PdCdCu3 in C2/c / DFT (PBEsol) / cell volume (Z = 4): 270.2 Å³ / volume per atom: 13.51 Å³
CaNaAuGeS4 in C2 / MACE-MPA-0 (machine-learned potential) / unit cell volume (Z = 2): 390.2 Å³ / volume per atom: 24.39 Å³